Within HSE06 hybrid DFT, CeU3O8 in Cmmm is found to have a calculated band gap Eg of 1.13 eV. Within PBEsol+DMFT, MoSi2-type Ti2Zn is found to have a largest screened d-shell local moment in the paramagnetic phase of 0.136 μB, a max. d-shell μ_inst of 1.697 μB and a quasiparticle mass enhancement factor m*/mb of 1.187. monoclinic YP3O9 in No. 9 was studied in r2SCAN meta-GGA, where its avg. on-site spring constant k of Y equals 251 N/m, its avg. on-site spring constant k of P equals 1048 N/m and its avg. on-site spring constant k of O equals 395 N/m. GaRuSbO6 in P42nm (at 300 K) was studied in r2SCAN meta-GGA, where its phonon frequency below which 50% of the heat is carried for a grain size of 100 nm equals 129 cm⁻¹ and its phonon frequency below which 90% of the heat is carried for a grain size of 100 nm equals 259 cm⁻¹. Within DFT (PBEsol), orthorhombic Sc2ZrPt3 in No. 71 is found to have a Debye temperature ΘD from the average sound velocity of 257.4 K. Within DFT (PBEsol), rhombohedral NaScCuAgCl6 in No. 146 is found to have an average high-frequency dielectric constant of 4.051, a n_avg (long-wavelength limit, mean over directions) of 2.013 and an optical birefringence (extraordinary minus ordinary) of -0.099. rhombohedral Mg4Ag2Au in No. 166 was studied in r2SCAN meta-GGA, where its Drude plasma frequency equals 5.77 eV, its RMS Fermi velocity equals 10.1 ×10⁵ m/s, its electrical resistivity times electron MFP equals 15.7 ×10⁻¹⁶ Ω m², its lowest plasma frequency ωp equals 4.21 eV, its plasma frequency along the direction where it is highest equals 6.41 eV and its figure of merit ρλ along the optimal transport axis equals 12.9 ×10⁻¹⁶ Ω m². Within r²SCAN + SOC, monoclinic Ag4HgGe2S7 in No. 9 (remark: The undoped crystal's own electrons and holes change the coefficient by 10 μV/K or more up to 10¹⁹ per cm³ at 900 K, and the second set's often at heavier doping and lower temperature too. Those values, of which some even have their sign reversed, hang on the gap, and on giving electrons and holes the same relaxation time. r2SCAN usually makes a gap too narrow. HSE06 gives these bands a gap of 1.62 eV) is found to have a S_undoped(600 K) with DOS scattering of -733 μV K⁻¹ and a S_undoped(900 K) with DOS scattering of -470 μV K⁻¹. cubic V6AlSb in No. 200 was studied in r²SCAN + SOC, where its mL(V) with spins along the a direction equals -0.004 μB. orthorhombic CaSc2O4(001)/tetragonal ScVO4(110) was studied in r²SCAN+rVV10, where its work of separation (WoS) equals 1.55 J/m², its shortest nearest-neighbour distance across the interface equals 1.79 Å and its dipole-induced potential shift at the interface equals -1.66 eV. Within r²SCAN+rVV10 shifted to the HSE06 gap, KYMgBr6 in P-31c is found to have a refractive index in the long-wavelength limit of 1.76, an ion-clamped dielectric constant of 3.09, a RI at 589 nm of 1.79, a Δn(λ → ∞) of 0.019, a birefringence at 589 nm of 0.022 and an Abbe number of 32. Cd on Cu's site in Cu3PS4 in Pmn21 (site 2a at 0 0.15 0, in the growth that favours it most) was studied in r²SCAN with HSE06 band edges, where its defect formation energy at mid-gap equals 1.24 eV.